Simulation summary

crystal	symmetry	case	experimental value	functional	remark	static dielectric constant
pyrite-type PtAs2	-	-	-	r²SCAN	-	27.3
monoclinic Cd2Si2P3Bi	C2, #5	-	-	r²SCAN	doubtful	15.4
monoclinic MgSbSe2I	C2/m, #12	uniaxial strain ε = -0.8% along [100]	-	r²SCAN	-	23.3
rhombohedral Cu3NbSeTe3	R3m, #160	-	-	GGA-PBEsol	-	10.4
orthorhombic MgZr2O5	Cmcm, #63	-	-	r²SCAN	-	13.2
tetragonal TmBi2O4Cl	P4/mmm, #123	-	-	r²SCAN	-	23.0
monoclinic ordered NaAlS1.5Te0.5	C2, #5	-	-	GGA-PBEsol	-	8.4
orthorhombic NaAlI4	Pnma, #62	-	-	r²SCAN and r²SCAN+rVV10	-	6.5
rhombohedral KSmTe2	R-3m, #166	-	-	r²SCAN and r²SCAN+rVV10	-	12.5
HgGa2Se2	R-3m	-	-	r²SCAN and r²SCAN+rVV10	-	9.2
rock-salt AgBr	Fm-3m, #225	-	static permittivity 12.2 (293 K)	GGA-PBEsol	-	13.5
tetragonal SrMn2P2	I4/mmm, #139	-	-	r²SCAN and HSE06	-	20.9